Calculations on K4Si(P2S6)2 [C2/c, No. 15] with r2SCAN+rVV10 yield a minimum P–S interatomic distance of 1.96 angstrom, a minimum Si–S interatomic distance of 2.13 angstrom and a minimum K–S interatomic distance of 3.15 angstrom.
Calculations on Cs3HoY2Se6 [C2/m, No. 12] with r2SCAN+rVV10 yield a CBM effective mass of 0.47 mₑ.